When KFeO2 (potassium iron oxide) (space group No. 227) is calculated with DFT (PBEsol) (remark: not the ground state), the total spin moment is 2.80 μB/formula unit.